Computed values

## La2O3 (lanthanum oxide), Al interstitial migration, hexagonal, q=+1
RPA+ on HSE06's orbitals results
remark: The lowest form's or the saddle's largest moves, in the smaller cell and then in HSE06, add up to over 0.8 Å, so HSE06's value is less sure; this method missed its lab check
barrier height for (0 0 1) in-plane migration: 1.07 eV

## TlPb2BrF4 in P4/mmm
r2SCAN shifted to the HSE06 gap + spin-orbit coupling results
direct absorption onset at α = 1 μm⁻¹: 3.67 eV
theoretical offset of the absorption onset above the band gap: 0.18 eV
direct absorption onset at α = 10 μm⁻¹: 4.41 eV
589 nm absorption coefficient due to k-conserving transitions: 0.00 per μm
limiting efficiency of a 0.5-micrometre-thick solar cell based on the direct absorption spectrum: 0.6 %

## MgB9N in R-3m, Li_Mg center
r2SCAN, against HSE06's band edges results
defect acceptor level above the valence band edge: 0.09 eV
deepest defect transition level, from the nearer of the VBM and CBM: 0.09 eV

## ZrSnS3 (zirconium tin sulfide) in Pnma, S_i center
DFT-HSE06 results
remark: further charges may be stable
trap level E_t − E_v (0/2−): 1.21 eV
trap depth E_c − E_t (0/2−): 0.31 eV